At the r2SCAN level, hexagonal Ti4AuSnC2 [P-6m2] shows a mean atoms-in-molecules (AIM) charge on Ti of 1.54 e, a mean atoms-in-molecules (AIM) charge on Au of -1.14 e, a mean atoms-in-molecules (AIM) charge on Sn of -0.87 e and a mean atoms-in-molecules (AIM) charge on C of -2.08 e.

According to HSE06, tetragonal Ag3Zn2F7 [I4/mmm] has a calculated min. direct gap of 3.64 eV and a calculated SOC-corrected band gap of 3.15 eV.